{"formula": "La3Ni2Cu3", "sg": "Cmcm", "xc": "r2SCAN", "cell volume [Å³]": 677.1, "number of formula units Z": 4}
{"formula": "Li2PtH2", "sg": "I4/mmm", "xc": "r2SCAN", "cell volume (10 atoms) [Å³]": 98.40, "volume per atom [Å³]": 9.840}
{"formula": "In2Cu2BiSb", "sg": "P-4m2", "xc": "PBEsol", "volume of the unit cell [Å³]": 134.5, "number of formula units Z": 1}
{"formula": "BaMg2Cd6", "sg": "R-3m", "xc": "r2SCAN", "cell volume (hexagonal axes) [Å³]": 1364, "number of atoms in the cell": 54, "volume per atom [Å³]": 25.26}
{"formula": "HfNiAs2", "sg": "P-6m2", "xc": "r2SCAN+rVV10", "cell volume (80 atoms) [Å³]": 1338}
{"formula": "CdZn4Se5", "sg": "R3m", "xc": "vdW-DF-cx", "volume of the unit cell (hexagonal axes, 30 atoms) [Å³]": 713.9, "volume per atom [Å³]": 23.80}
{"formula": "B2NP", "sg": "R3m", "xc": "PET-OMAD-S (machine-learned potential)", "volume of the unit cell (hexagonal axes, 12 atoms) [Å³]": 104.1}
{"formula": "Zr2Si3C4Ge", "sg": "I-4m2", "xc": "TM", "unit cell volume (20 atoms) [Å³]": 285.5}
{"formula": "TiPt2Al", "sg": "P4/mmm", "xc": "r2SCAN", "unit cell volume [Å³]": 59.08, "number of formula units Z": 1}
{"formula": "InP", "sg": "R-3m", "xc": "rVV10", "cell volume (hexagonal axes) [Å³]": 322.9, "number of formula units Z": 6}
{"formula": "Hg3O", "sg": "P-1", "xc": "r2SCAN+rVV10", "unit-cell volume (Z = 2) [Å³]": 159.2}
{"formula": "VPt4Zn3", "sg": "P4/mmm", "xc": "r2SCAN", "unit-cell volume (8 atoms) [Å³]": 114.0}
{"formula": "rock-salt SrS", "sg": "Fm-3m", "xc": "LDA", "volume of the unit cell (Z = 4) [Å³]": 207.1, "volume per atom [Å³]": 25.88}
{"formula": "CdHgSSe", "sg": "R3m", "xc": "r2SCAN", "unit cell volume (hexagonal axes) [Å³]": 330.3, "number of formula units Z": 3}
{"formula": "alpha-cristobalite GeO2", "sg": "P41212", "xc": "PET-OMat-S+D3(BJ) (machine-learned potential)", "volume of the conventional unit cell (Z = 4) [Å³]": 175.1}
{"formula": "Na2TbHoS4", "sg": "P2/m", "xc": "r2SCAN", "cell volume V [Å³]": 180.6, "number of formula units Z": 1}